Calculated properties

## SnGe3C2 (space group P3m1), at 5 GPa
r²SCAN-L results
atomic volume: 16.4 Å3/atom

## La2Pt4CuGa3 (space group P-4m2)
r2SCAN results
bare plasma frequency ωpl: 3.93 eV
root-mean-square Fermi velocity: 5.22 ×10⁵ m/s
ρ0 × λ: 17.5 ×10⁻¹⁶ Ω m²
lowest plasma frequency ωp: 3.02 eV
ωp,max: 4.31 eV
resistivity–mean free path product along the best axis: 14.3 ×10⁻¹⁶ Ω m²

## TlBiF4 (space group P21/m)
r2SCAN results
electric field gradient Vzz at Tl: -9.71 ×10²¹ V/m²
η of the EFG at Tl: 0.07
electric field gradient Vzz at Bi: 7.92 ×10²¹ V/m²
η of the EFG at Bi: 0.78
magnitude of CQ(Bi): 80.8 MHz
highest Bi NQR frequency: 12.8 MHz

## CrMn6GaN2 (space group P4/mmm)
r²SCAN + SOC results
orbital magnetic moment of nitrogen with spins along c: -0.002 μB
orbital moment per N atom (M ∥ a): -0.001 μB

## SrI2-type CaCl2
HSE06 results
computed VBM–CBM gap: 7.10 eV
expt.: CaCl2 (Pnnm): band gap = 10.5 eV (single crystal, XPS and quantum yield)

## MgZrAu2Si2 (space group P-6m2)
r2SCAN results
ΔEf: -0.58 eV atom⁻¹

## BiF5 (space group I4/m)
r²SCAN+rVV10 results
shear modulus: 21.5 GPa
Young modulus: 52.4 GPa
Poisson's ratio (μ): 0.22
calculated density: 5.99 g cm⁻³
hydrostatic bulk modulus: 22.1 GPa
AU: 5.2
expt.: density = 5.55 g/cm³ (298 K)

## Li3Mo(PO4)2 (space group C2/m)
r²SCAN+U results
atomic volume: 10.1 Å3/atom